formula, symmetry, method, density of states at the Fermi energy including spin-orbit interaction [per eV per atom]
Sr8Bi2Sb3, Cmmm, r²SCAN+rVV10, 0.25